Simulation summary

| Compound | Space group | Functional | Remark | Result |
|---|---|---|---|---|
| C4H5BrAtN3 | No. 2 | PET-MAD-S 1.6+D3(BJ) (machine-learned potential) | - | volume of the unit cell (28 atoms) 412.0 Å³; volume per atom 14.72 Å³ |
| Li4Ba2Ca2SbAs3 | No. 8 | PBEsol | doubtful: it relaxed to a cell whose proportions differ from the given one's by over 8% | volume of the conventional unit cell 573.2 Å³; number of formula units Z 2 |
| PbZnSiS4 | No. 160 | PBE+D3(BJ) | - | unit cell volume (hexagonal axes) 466.1 Å³; number of formula units Z 3 |
| In2Al2P3As | No. 25 | GFN1-xTB (tight binding) | - | unit cell volume 190.9 Å³; number of atoms in the cell 8 |
| NaHF2 | R-3m | PBEsol | - | unit cell volume (hexagonal axes, Z = 3) 145.1 Å³ |
| Fr2SbH | No. 107 | r2SCAN+rVV10 | - | unit cell volume (8 atoms) 390.6 Å³ |
| β-tridymite silica | - | MACE-MPA-0 (machine-learned potential) | - | cell volume V (Z = 4) 207.5 Å³ |
| ZrAgAl | No. 107 | PBEsol | - | unit-cell volume 106.6 Å³; number of atoms in the cell 6 |
| CdZnSe2 | P3m1 | LDA | - | unit cell volume 293.3 Å³; number of atoms in the cell 12 |
| Rb2MnCl4Br2 | No. 139 | r2SCAN | - | volume of the conventional unit cell 516.0 Å³; number of formula units Z 2; volume per atom 28.67 Å³ |
| SiSb2O7 | P63/m | PBEsol | - | cell volume V 299.7 Å³; number of formula units Z 2 |
| pyrochlore lead pyrotantalate | - | HSE06 | - | cell volume (88 atoms) 1229 Å³ |
| Ca3Zn4Al2 | No. 12 | r2SCAN | - | unit cell volume 391.0 Å³; number of atoms in the cell 18 |
| HfN (hafnium nitride) | No. 194 | PBEsol | - | volume of the conventional unit cell 45.68 Å³; number of atoms in the cell 4 |
| PbMn2O6 | No. 162 | PBEsol | not the ground state | cell volume (9 atoms) 97.37 Å³ |
| Ag2SiTe3 | No. 44 | r2SCAN | - | volume of the conventional unit cell (Z = 2) 366.1 Å³; volume per atom 30.51 Å³ |
| Rb3GaAs2 | Ibam | r2SCAN | - | unit-cell volume 835.7 Å³; number of atoms in the cell 24; volume per atom 34.82 Å³ |
| CuZnAs | No. 216 | HSE06 | - | cell volume (Z = 4) 204.1 Å³ |
| Tl2HfS3 | No. 11 | HSE06 | - | volume of the unit cell (Z = 2) 321.4 Å³ |
| ZrB6 | No. 221 | PBE | - | volume of the unit cell 66.50 Å³; number of formula units Z 1 |
| ZrCo2Zn | No. 225 | PBEsol | - | volume of the unit cell 210.1 Å³; number of atoms in the cell 16 |
| LiIrH8 | No. 82 | r2SCAN+D4 | - | conventional cell volume (Z = 2) 173.8 Å³; volume per atom 8.690 Å³ |
| Ga4O3 | No. 14 | r2SCAN | - | cell volume V 862.4 Å³; number of atoms in the cell 56; volume per atom 15.40 Å³ |
| CoPt3Si8 | Pm-3m | LDA | - | volume of the unit cell (Z = 1) 176.9 Å³ |